Computed values

| formula | space group | method | cohesive energy (E_c) [eV/atom] |
|---|---|---|---|
| C14 Laves phase NbFe2 | P63/mmc | r2SCAN+rVV10 | 5.57 |